Simulation summary

Formula & Symmetry & Theory & Result \\
\hline
GeS$_{4}$Sb$_{2}$ & R$\bar{3}$m & HSE06+D3 & volume of the conventional unit cell (hexagonal axes, 21 atoms) 459.3 Å³; volume per atom 21.87 Å³ \\
Mo$_{2}$V$_{3}$W$_{3}$ & Immm & PET-OMat-S (machine-learned potential) & unit cell volume (Z = 2) 239.3 Å³ \\
GeO$_{6}$SrV$_{2}$ & Cc & PBE+U & cell volume V 534.4 Å³; number of formula units Z 4; volume per atom 13.36 Å³ \\
BAl3Sb2As2 & Cmm2 & PET-OMat-S (machine-learned potential) & volume of the conventional unit cell (Z = 2) 383.0 Å³ \\